{"compound": "SrLa3MgAlO8", "space_group": "Amm2", "method": "r²SCAN", "dNN(Al–O) [Å]": 1.85, "dNN(Mg–O) [Å]": 1.98, "dNN(La–O) [Å]": 2.34, "dNN(Sr–O) [Å]": 2.47}
{"compound": "Cd4TeS3", "space_group": "R3m", "method": "r2SCAN+rVV10", "dNN(Cd–S) [Å]": 2.52, "dNN(Cd–Te) [Å]": 2.75}